Simulation summary

monoclinic AlNS2Cl6 (space group P2_1/m) by r2SCAN+rVV10 -> mean Bader atomic volume of aluminum 4.5 Å3, mean Bader atomic volume of nitrogen 14.6 Å3, mean Bader atomic volume of sulfur 19.6 Å3, mean Bader atomic volume of chlorine 31.6 Å3
SrBiAuTe3 (space group P21/m) by r2SCAN+rVV10 -> valence-band separation Ev1 − Ev2 0.47 eV
Pna2_1 ZnGeN2(010) on top of I-4 Cu2ZnSnS4(001), coincidence cell 3 by r2SCAN+rVV10 -> interface separation energy 1.83 J m⁻², shortest film–substrate distance 1.89 Å, interface dipole Δ 0.893 eV
C6H8I4N4Pb (space group C2/c) by r2SCAN+rVV10 shifted to the HSE06 gap -> 589 nm refractive index for polarization 30° off the c-axis 2.14, 589 nm refractive index along an indicatrix axis inclined at 39° to a 2.47, real part of the refractive index for E ∥ b at 589 nm 2.47